Simulation summary

orthorhombic Cr2Mo3O12 (space group Pbcn) by r2SCAN+U -> volume of the conventional unit cell 1091 Å³, number of formula units Z 4
Fe3Al3Si (space group R-3m) by PET-OMat-S (machine-learned potential) -> volume of the conventional unit cell (hexagonal axes, Z = 3) 265.8 Å³
PbCd$_2$HgSe$_4$ (lead cadmium mercury selenide) (space group I-42m, no. 121) by SOGGA -> volume of the conventional unit cell (16 atoms) 488.5 Å³
NaLaTi2O6 (space group P4/mmm) by GGA-PBEsol -> volume of the conventional unit cell 115.6 Å³, number of atoms in the cell 10
intermetallic AuAg (space group R-3m, no. 166) by PET-OMat-S (machine-learned potential) -> volume of the conventional unit cell (hexagonal axes) 107.0 Å³, number of atoms in the cell 6
CaCu3B (space group P4mm) by GGA-PBEsol -> volume of the conventional unit cell (5 atoms) 67.91 Å³, volume per atom 13.58 Å³
monoclinic NaOH (space group P2$_1$/m, no. 11) by r²SCAN -> volume of the conventional unit cell (Z = 2) 61.50 Å³
Ca$_4$Mn$_3$O$_7$ (calcium manganese oxide) (space group R-3m, no. 166) by r2SCAN+U -> volume of the conventional unit cell (hexagonal axes, 42 atoms) 525.0 Å³
La$_2$GeBr$_2$ (space group P-3m1, no. 164) by PET-OMAD-S+D3(BJ) (machine-learned potential) (remark: doubtful: it relaxed to a cell whose proportions differ from the given one's by over 8%) -> volume of the conventional unit cell (Z = 1) 150.1 Å³
ordered In$_{0.75}$Ga$_{0.25}$P (space group P3m1, no. 156) by GFN1-xTB (tight binding) -> volume of the conventional unit cell 202.7 Å³, number of atoms in the cell 8, volume per atom 25.34 Å³
CrSn$_2$O$_5$ (chromium tin oxide) (space group P-1, no. 2) by r2SCAN+U -> volume of the conventional unit cell 197.3 Å³, number of formula units Z 2
PbO$_2$ (lead oxide) (space group I4$_1$/amd, no. 141) by r²SCAN -> volume of the conventional unit cell (Z = 4) 192.1 Å³